DFT results

r²SCAN with HSE06 band edges run on AlF3 (Cmcm), Ho on Al's site, site 8d at 0.25 0.25 0, in the growth that favours it most finished: formation energy in the -1 charge state with the Fermi level at the valence band maximum = 12.31 eV, formation energy in the -2 charge state with the Fermi level at the valence band maximum = 22.39 eV
r²SCAN+rVV10 with HSE06 band edges run on C11H10O3 (P21), F on O's site, site 2a at 0.13 0.5 0.02, in equilibrium with the phases into which the crystal would decompose finished: formation energy in the +1 charge state with the Fermi level at the valence band maximum = 0.01 eV, formation energy in the 0 charge state with the Fermi level at the valence band maximum = 0.51 eV, formation energy in the -1 charge state with the Fermi level at the valence band maximum = 3.16 eV
r²SCAN+rVV10 with HSE06 band edges run on Cd2ZnSe3 (Imm2, orthorhombic), vacant Cd site, at the chemical potential limit most favorable to the defect finished: formation energy in the +3 charge state with the Fermi level at the valence band maximum = 2.02 eV, formation energy in the +2 charge state with the Fermi level at the valence band maximum = 1.77 eV, formation energy in the 0 charge state with the Fermi level at the valence band maximum = 2.37 eV, formation energy in the -1 charge state with the Fermi level at the valence band maximum = 2.46 eV, formation energy in the -2 charge state with the Fermi level at the valence band maximum = 3.33 eV
r²SCAN with HSE06 band edges run on 2-MnP4, vacant Mn site, at the chemical potential limit most favorable to the defect (remark: further charges may be stable) finished: formation energy in the 0 charge state with the Fermi level at the valence band maximum = 2.62 eV, formation energy in the -1 charge state with the Fermi level at the valence band maximum = 2.65 eV, formation energy in the -2 charge state with the Fermi level at the valence band maximum = 3.69 eV
r²SCAN with HSE06 band edges run on Ga3AlN4 (P-43m, cubic), C dopant on a N site, at the chemical potential limit most favorable to the defect (remark: further charges may be stable) finished: formation energy in the 0 charge state with the Fermi level at the valence band maximum = 2.87 eV, formation energy in the -1 charge state with the Fermi level at the valence band maximum = 4.14 eV
r²SCAN with HSE06 band edges run on scheelite-type SrCrO4, interstitial O, at the chemical potential limit most favorable to the defect (remark: further charges may be stable) finished: formation energy in the +1 charge state with the Fermi level at the valence band maximum = 1.63 eV, formation energy in the 0 charge state with the Fermi level at the valence band maximum = 2.74 eV, formation energy in the -1 charge state with the Fermi level at the valence band maximum = 6.10 eV, formation energy in the -2 charge state with the Fermi level at the valence band maximum = 9.34 eV
r²SCAN+rVV10 with HSE06 band edges run on SnPO3F (P2_1/c, monoclinic), Cl dopant on an O site, Wyckoff 4e, fractional coordinates (0.24, 0.58, 0.98), defect formation energy minimized over allowed chemical potentials finished: formation energy in the +1 charge state with the Fermi level at the valence band maximum = -0.49 eV, formation energy in the 0 charge state with the Fermi level at the valence band maximum = 2.67 eV, formation energy in the -1 charge state with the Fermi level at the valence band maximum = 4.79 eV
r²SCAN with HSE06 band edges run on AlVO4 (C2/m, monoclinic), interstitial vanadium, at the chemical potential limit most favorable to the defect (remark: further charges may be stable) finished: formation energy in the +4 charge state with the Fermi level at the valence band maximum = -5.98 eV, formation energy in the +3 charge state with the Fermi level at the valence band maximum = -4.73 eV, formation energy in the +2 charge state with the Fermi level at the valence band maximum = -2.46 eV, formation energy in the +1 charge state with the Fermi level at the valence band maximum = 0.10 eV, formation energy in the 0 charge state with the Fermi level at the valence band maximum = 3.15 eV
r²SCAN with HSE06 band edges run on Sc2Se3 (C2/m, monoclinic), Al dopant on a Sc site, 2a position (0, 0, 0), optimal growth conditions for forming this defect finished: formation energy in the 0 charge state with the Fermi level at the valence band maximum = 0.52 eV
r²SCAN with HSE06 band edges run on CdZnS2 (P-4m2, tetragonal), N dopant on a S site, at the chemical potential limit most favorable to the defect finished: formation energy in the +3 charge state with the Fermi level at the valence band maximum = 3.44 eV, formation energy in the +2 charge state with the Fermi level at the valence band maximum = 3.14 eV, formation energy in the +1 charge state with the Fermi level at the valence band maximum = 3.40 eV, formation energy in the 0 charge state with the Fermi level at the valence band maximum = 3.13 eV, formation energy in the -1 charge state with the Fermi level at the valence band maximum = 3.82 eV
r²SCAN with HSE06 band edges run on BaGeO3 (P2_12_12_1, orthorhombic), vacant O site, 4a position (0.24, 0.1, 0.59), optimal growth conditions for forming this defect (remark: further charges may be stable) finished: formation energy in the +2 charge state with the Fermi level at the valence band maximum = -4.17 eV, formation energy in the +1 charge state with the Fermi level at the valence band maximum = -1.62 eV, formation energy in the 0 charge state with the Fermi level at the valence band maximum = 0.57 eV
r²SCAN with HSE06 band edges run on Mg2HgZnS4 (I-42m, tetragonal), vacant Hg site, at the chemical potential limit most favorable to the defect finished: formation energy in the +4 charge state with the Fermi level at the valence band maximum = 1.20 eV, formation energy in the +3 charge state with the Fermi level at the valence band maximum = 1.06 eV, formation energy in the +2 charge state with the Fermi level at the valence band maximum = 1.15 eV, formation energy in the 0 charge state with the Fermi level at the valence band maximum = 3.19 eV, formation energy in the -1 charge state with the Fermi level at the valence band maximum = 3.54 eV, formation energy in the -2 charge state with the Fermi level at the valence band maximum = 5.16 eV
r²SCAN with HSE06 band edges run on FeSbS (P2_1/c, monoclinic), As dopant on a S site, at the chemical potential limit most favorable to the defect finished: formation energy in the 0 charge state with the Fermi level at the valence band maximum = -0.01 eV, formation energy in the -1 charge state with the Fermi level at the valence band maximum = 0.59 eV
r²SCAN+rVV10 with HSE06 band edges run on La3ZnGaSe7 (P6_3, hexagonal), Al dopant on a Zn site, at the chemical potential limit most favorable to the defect finished: formation energy in the +1 charge state with the Fermi level at the valence band maximum = -0.29 eV, formation energy in the 0 charge state with the Fermi level at the valence band maximum = 0.92 eV, formation energy in the -1 charge state with the Fermi level at the valence band maximum = 2.61 eV
r²SCAN with HSE06 band edges run on HfZrO4 (P21), Hf vacancy, in the growth that favours it most (remark: further charges may be stable) finished: formation energy in the -4 charge state with the Fermi level at the valence band maximum = 13.65 eV
r²SCAN with HSE06 band edges run on Sr3SbBO3 (P6_3/mmc, hexagonal), Be dopant on a B site, at the chemical potential limit most favorable to the defect (remark: further charges may be stable) finished: formation energy in the 0 charge state with the Fermi level at the valence band maximum = 0.74 eV, formation energy in the -1 charge state with the Fermi level at the valence band maximum = 1.38 eV